BaCa2Ag2 (#36) by r²SCAN -> 450 nm reflectance 52 %, 550 nm reflectance 59 %, 633 nm reflectance 74 %, 650 nm reflectance 75 %
Sc4PAsBi2 (#10) by HSE06 -> mean atomic volume 22.9 Å^3/atom
TiNbSi (#107) by r²SCAN -> formation enthalpy -0.46 eV/atom
TiMnIrGe (#216) by r²SCAN -> Fröhlich α (electrons) 0.260, E_b (electron polaron) 11 meV, electron effective mass including polaronic renormalisation 0.58 mₑ, Frohlich coupling strength for holes 0.211, h⁺ polaron binding energy 8.7 meV, polaron effective mass m_p* (holes) 0.41 mₑ